When GaY₄Sb (space group #15) is calculated with DFT-r2SCAN, the energy above hull is 88 meV/atom, the cohesive energy is 4.33 eV/atom, the states at Fermi level is 0.65 per eV per atom, the unenhanced Sommerfeld coefficient is 9.18 mJ/(mol K²), the density is 5.31 g/cm³ and the formation energy with spin-orbit coupling is -0.686 eV/atom.